Simulation summary

r²SCAN gives cubic Pa2Co6C (space group Fm-3m, #225) a volume of the conventional unit cell of 449.3 Å³ and a number of formula units Z of 4.